CrF2 (P21/c) | LDA (remark: other calculations of this phase find no net moment) | total magnetic moment per formula unit 4.00 μB
As₃₁In₃₁MnSe (Cm) | r²SCAN+rVV10 | total magnetic moment per formula unit 0.00 μB